First-principles data

crystal & space group & functional & result & lab value \\
\hline
orthorhombic Ba$_{3}$BiAs & Cmmm, no. 65 & r²SCAN+rVV10 & energy above the ground-state hull 98 meV/atom; cohesive energy (E$_{coh}$) 3.63 eV per atom; N(E$_{F}$) 0.014 per eV per atom; γ$_{band}$ 0.15 mJ/(mol K²); ρ 5.29 g/cc; formation energy E$_{f}$ calculated with spin–orbit coupling (SOC) -1.172 eV per atom & - \\
triclinic Ta$_{4}$Nb$_{3}$Mo$_{2}$ & P$\bar{1}$, no. 2 & DFT-r2SCAN & energy above the ground-state hull 40 meV/atom; cohesive energy (E$_{coh}$) 7.00 eV per atom; N(E$_{F}$) 1.02 per eV per atom; γ$_{band}$ 21.60 mJ/(mol K²); ρ 12.65 g/cc; formation energy E$_{f}$ calculated with spin–orbit coupling (SOC) -0.069 eV per atom & - \\
orthorhombic Sr$_{2}$Au$_{2}$Sn & Immm, no. 71 & DFT-r2SCAN & energy above the ground-state hull 14 meV/atom; cohesive energy (E$_{coh}$) 3.54 eV per atom; N(E$_{F}$) 0.26 per eV per atom; γ$_{band}$ 3.10 mJ/(mol K²); ρ 8.32 g/cc; formation energy E$_{f}$ calculated with spin–orbit coupling (SOC) -0.802 eV per atom & - \\
tetragonal Co$_{3}$Ni & I4/mmm, no. 139 & PBEsol+DMFT & Sommerfeld coefficient γ 77.20 mJ/(mol K²) & - \\
hexagonal CaRh$_{3}$SnGe & P$\bar{6}$m2, no. 187 & DFT-r2SCAN & energy above the ground-state hull 44 meV/atom; cohesive energy (E$_{coh}$) 4.90 eV per atom; N(E$_{F}$) 0.39 per eV per atom; γ$_{band}$ 5.58 mJ/(mol K²); ρ 8.10 g/cc; formation energy E$_{f}$ calculated with spin–orbit coupling (SOC) -0.642 eV per atom & - \\
tetragonal ScZr$_{2}$Rh & P4mm, no. 99 & DFT-r2SCAN & energy above the ground-state hull 80 meV/atom; cohesive energy (E$_{coh}$) 5.67 eV per atom; N(E$_{F}$) 0.76 per eV per atom; γ$_{band}$ 7.20 mJ/(mol K²); ρ 6.73 g/cc & - \\
hcp Ru & P63/mmc & PBEsol+DMFT & Sommerfeld coefficient γ 2.200 mJ/(mol K²) & Sommerfeld coefficient = 2.8 mJ/(mol K²) (A3) \\
Y3PTe2 & C2/m & r²SCAN+rVV10 & energy above the ground-state hull 12 meV/atom; cohesive energy (E$_{coh}$) 5.34 eV per atom; N(E$_{F}$) 0.42 per eV per atom; γ$_{band}$ 5.94 mJ/(mol K²); ρ 5.71 g/cc; formation energy E$_{f}$ calculated with spin–orbit coupling (SOC) -1.734 eV per atom & - \\